First-principles data

Q: What does r²SCAN give for Na₄Yb₂GeP₄ [Cc]?
A: The electron occupation of the 3p subshell per phosphorus atom is 4.1 and the centroid of the occupied P 3p PDOS (EF = 0) is -2.95 eV.

Q: What does r²SCAN give for RhTe₂ [C2/m]?
A: The electron occupation of the 4d subshell per rhodium atom is 8.3, the centroid of the occupied Rh 4d PDOS (EF = 0) is -3.08 eV, the electron occupation of the 5s subshell per tellurium atom is 1.8, the centroid of the occupied Te 5s PDOS (EF = 0) is -12.01 eV, the electron occupation of the 5p subshell per tellurium atom is 4.0 and the centroid of the occupied Te 5p PDOS (EF = 0) is -3.83 eV.

Q: What does r²SCAN+rVV10 give for C15H13N5O2 [Pc]?
A: The electron occupation of the 2p subshell per carbon atom is 2.8, the centroid of the occupied C 2p PDOS (E_VBM = 0) is -5.34 eV, the electron occupation of the 1s subshell per hydrogen atom is 0.7, the centroid of the occupied H 1s PDOS (E_VBM = 0) is -6.38 eV, the electron occupation of the 2p subshell per oxygen atom is 4.7 and the centroid of the occupied O 2p PDOS (E_VBM = 0) is -4.28 eV.

Task: estimate the r²SCAN result for Ti2WB6 [P6/mmm].
Answer: electron occupation of the 3d subshell per titanium atom 2.9, centroid of the occupied Ti 3d PDOS (EF = 0) -3.71 eV, electron occupation of the 5d subshell per tungsten atom 4.8, centroid of the occupied W 5d PDOS (EF = 0) -4.90 eV, electron occupation of the 2p subshell per boron atom 2.6 and centroid of the occupied B 2p PDOS (EF = 0) -6.29 eV

Q: What does r²SCAN give for MgP₄ [P2₁/c]?
A: The electron occupation of the 3p subshell per phosphorus atom is 3.6 and the centroid of the occupied P 3p PDOS (E_VBM = 0) is -3.85 eV.

Task: estimate the r²SCAN+rVV10 result for C36H36N2Si2 [P-1].
Answer: electron occupation of the 2p subshell per carbon atom 2.9 and centroid of the occupied C 2p PDOS (E_VBM = 0) -5.06 eV

Q: What does r²SCAN+U+rVV10 give for RbLiMn₂I₈ [P-3]?
A: The electron occupation of the 4p subshell per rubidium atom is 6.0, the centroid of the occupied Rb 4p PDOS (EF = 0) is -10.38 eV, the electron occupation of the 3d subshell per manganese atom is 5.3, the centroid of the occupied Mn 3d PDOS (EF = 0) is -3.76 eV, the electron occupation of the 5p subshell per iodine atom is 5.4 and the centroid of the occupied I 5p PDOS (EF = 0) is -1.55 eV.

Task: estimate the r²SCAN result for YPdPtAl [P-6m2].
Answer: electron occupation of the 4d subshell per yttrium atom 2.0, centroid of the occupied Y 4d PDOS (EF = 0) -2.75 eV, electron occupation of the 4d subshell per palladium atom 9.3, centroid of the occupied Pd 4d PDOS (EF = 0) -3.44 eV, electron occupation of the 5d subshell per platinum atom 9.0 and centroid of the occupied Pt 5d PDOS (EF = 0) -3.65 eV

Q: What does r²SCAN+rVV10 give for SrZnBr₄ [I4₁/a]?
A: The electron occupation of the 3d subshell per zinc atom is 10, the centroid of the occupied Zn 3d PDOS (E_VBM = 0) is -5.58 eV, the electron occupation of the 4p subshell per bromine atom is 5.7 and the centroid of the occupied Br 4p PDOS (E_VBM = 0) is -1.50 eV.

Task: estimate the r²SCAN result for SrScPd₂Al [I-4m2].
Answer: electron occupation of the 3d subshell per scandium atom 1.8, centroid of the occupied Sc 3d PDOS (EF = 0) -2.36 eV, electron occupation of the 4d subshell per palladium atom 9.4, centroid of the occupied Pd 4d PDOS (EF = 0) -3.61 eV, electron occupation of the 3p subshell per aluminum atom 2.4 and centroid of the occupied Al 3p PDOS (EF = 0) -2.62 eV

Q: What does r²SCAN give for Y3Mg3Rh2Zn [P-62m]?
A: The electron occupation of the 4d subshell per yttrium atom is 2.2, the centroid of the occupied Y 4d PDOS (EF = 0) is -2.01 eV, the electron occupation of the 4d subshell per rhodium atom is 8.6, the centroid of the occupied Rh 4d PDOS (EF = 0) is -2.27 eV, the electron occupation of the 3d subshell per zinc atom is 10 and the centroid of the occupied Zn 3d PDOS (EF = 0) is -7.59 eV.

Task: estimate the r²SCAN+rVV10 result for C₂₁H₁₄N₂OS [P-1].
Answer: electron occupation of the 2p subshell per carbon atom 2.8, centroid of the occupied C 2p PDOS (E_VBM = 0) -4.84 eV, electron occupation of the 1s subshell per hydrogen atom 0.7, centroid of the occupied H 1s PDOS (E_VBM = 0) -5.87 eV, electron occupation of the 2p subshell per oxygen atom 4.6 and centroid of the occupied O 2p PDOS (E_VBM = 0) -2.99 eV

Q: What does r²SCAN give for AcAg(SeO₄)₂ [P-1]?
A: The electron occupation of the 4p subshell per selenium atom is 1.4, the centroid of the occupied Se 4p PDOS (E_VBM = 0) is -6.31 eV, the electron occupation of the 2p subshell per oxygen atom is 4.8 and the centroid of the occupied O 2p PDOS (E_VBM = 0) is -3.22 eV.

Task: estimate the r²SCAN result for ordered In₀.₈₇₅Ga₀.₁₂₅ [Fm-3m].
Answer: electron occupation of the 5s subshell per indium atom 1.3, centroid of the occupied In 5s PDOS (EF = 0) -4.53 eV, electron occupation of the 5p subshell per indium atom 1.7, centroid of the occupied In 5p PDOS (EF = 0) -3.79 eV, electron occupation of the 4s subshell per gallium atom 1.5 and centroid of the occupied Ga 4s PDOS (EF = 0) -4.91 eV

Task: estimate the r²SCAN result for Tl₂TiSi₃O₉ [P6₃/m].
Answer: electron occupation of the 6s subshell per thallium atom 1.9, centroid of the occupied Tl 6s PDOS (E_VBM = 0) -2.66 eV, electron occupation of the 6p subshell per thallium atom 0.5, centroid of the occupied Tl 6p PDOS (E_VBM = 0) -3.07 eV, electron occupation of the 3d subshell per titanium atom 1.9 and centroid of the occupied Ti 3d PDOS (E_VBM = 0) -3.67 eV

Task: estimate the r²SCAN result for NbWMo [P3m1].
Answer: electron occupation of the 4d subshell per niobium atom 4.2, centroid of the occupied Nb 4d PDOS (EF = 0) -2.30 eV, electron occupation of the 5d subshell per tungsten atom 4.9, centroid of the occupied W 5d PDOS (EF = 0) -2.47 eV, electron occupation of the 4d subshell per molybdenum atom 5.2 and centroid of the occupied Mo 4d PDOS (EF = 0) -2.47 eV